Calculated properties

Compound, Symmetry, Theory, Result
BiGaS3, Ama2, HSE06+D3, unit cell volume (Z = 4) 487.0 Å³
In2ZrBr6, Fm-3m, rev-vdW-DF2, unit-cell volume (Z = 4) 1146 Å³
Co₂Cs₂O₅, #66, r2SCAN+U, unit cell volume 738.0 Å³; number of atoms in the cell 36; volume per atom 20.50 Å³
CSi₃, #59, HSEsol, unit cell volume (Z = 2) 116.5 Å³
Ni₂O₆PbTi, #146, r2SCAN+U, "volume of the conventional unit cell (hexagonal axes, Z = 3) 329.4 Å³"
Pb₂Sn₂Te₅Zn, #44, hybrid DFT (HSE06), unit-cell volume 638.8 Å³; number of formula units Z 2
Sb₂Sn, #164, DFT-PBEsol, volume of the unit cell 84.99 Å³; number of formula units Z 1
CsCl-type HgLu, #221, DFT (r2SCAN), unit-cell volume (Z = 1) 47.57 Å³
Hf₂N₄NbV, #8, DFT (r2SCAN), unit cell volume 174.3 Å³; number of formula units Z 2
As₂H₄Yb, #141, hybrid DFT (HSE06), cell volume V 499.9 Å³; number of atoms in the cell 28; volume per atom 17.86 Å³
Cd₂SSe, #156, DFT-PBEsol, conventional cell volume 423.7 Å³; number of formula units Z 4; volume per atom 26.48 Å³
Mg3SnTe4, P-3m1, DFT (r2SCAN), conventional cell volume (8 atoms) 224.9 Å³; volume per atom 28.11 Å³
samarium (Sm), #225, DFT (r2SCAN), unit cell volume (4 atoms) 135.5 Å³
Nb3Mo2Re3, R32, DFT (r2SCAN), conventional cell volume (hexagonal axes) 391.9 Å³; number of formula units Z 3; volume per atom 16.33 Å³
Sn5SSe3Te, R3m, PET-OMAD-S (machine-learned potential), cell volume (hexagonal axes) 798.1 Å³; number of formula units Z 3
Ga₃HfPt₄Sr₂, #115, SevenNet-l3i5 (machine-learned potential), unit cell volume 208.4 Å³; number of formula units Z 1